First-principles data

Formula  Symmetry  Method  Volume [Å³/atom]
LiPaO3  I4_1/amd  PBE  15.1